Calculated properties

Q: What does r²SCAN give for AsCr6Ga (R-3) (remark: metallic, and in good metals electrons carry most of the heat)?
A: The Pugh ratio (K/G) is 1.55, the longitudinal sound velocity vL is 5.02 km s⁻¹, the sound velocity vT (shear mode) is 2.96 km s⁻¹, the mean acoustic wave velocity is 3.28 km s⁻¹, the θD is 400 K and the theoretical minimum κL is 1.0 W/(m·K).

Task: estimate the r2SCAN+rVV10 result for Ag2Se3TeY2 (Cm).
Answer: distance to the convex hull 65 meV per atom, crystal binding energy relative to isolated atoms 4.54 eV/atom, ρ_calc 6.20 g/cm³ and energy of formation including the spin-orbit interaction -1.331 eV/atom